At the DFT-r2SCAN level, Co2Ni3In [P21/m] (remark: the magnetic order is undecided) shows a net magnetic moment of 5.07 μB/formula unit.
At the r²SCAN+rVV10 level, SrMn2As2 [I4/mmm] shows a net magnetic moment of 0.00 μB/formula unit.
According to DFT-r2SCAN, GaP [P42/mnm] has a net magnetic moment of 0.00 μB/formula unit.
According to HSE06+D3, BiTaO4 [Pnna] has a net magnetic moment of 0.00 μB/formula unit.
At the DFT-r2SCAN level, Cu2MnN2 [R-3m] shows a net magnetic moment of 1.8 μB/formula unit.
According to DFT-HSE06, Mg4PtAl3Cr4S16 [P2/m] has a net magnetic moment of 0.00 μB/formula unit.
At the DFT-r2SCAN level, Nb13V3 [Amm2] shows a net magnetic moment of 0.00 μB/formula unit.
At the DFT-r2SCAN level, LaRh2P2 [I4/mmm] (remark: the magnetic order is undecided) shows a net magnetic moment of 0.00 μB/formula unit.
At the r²SCAN+rVV10 level, VSe5 [Cmcm] shows a net magnetic moment of 0.00 μB/formula unit.
According to DFT-HSE06, FeAlO4 [I41md] has a net magnetic moment of 0.00 μB/formula unit.
According to r²SCAN+rVV10, YAu4P2F [C2/m] has a net magnetic moment of 0.00 μB/formula unit.
According to DFT-r2SCAN, KBaLaI6 [P-31c] has a net magnetic moment of 0.00 μB/formula unit.
At the r²SCAN+rVV10 level, Rb2AgTaS4 [Fddd] shows a net magnetic moment of 0.00 μB/formula unit.
At the DFT-PBE level, AgHgF8 [P-1] shows a net magnetic moment of 1.0 μB/formula unit.
At the DFT-r2SCAN level, PdO2 [P4_2/mnm] (remark: the magnetic order is undecided) shows a net magnetic moment of 0.14 μB/formula unit.
At the r²SCAN+rVV10 level, Cd2WO4F2 [Fmm2] shows a net magnetic moment of 0.00 μB/formula unit.